{"compound": "ScIn3F6", "space_group": "Fmmm, No. 69", "method": "r²SCAN", "enthalpy of formation [eV/atom]": -2.7}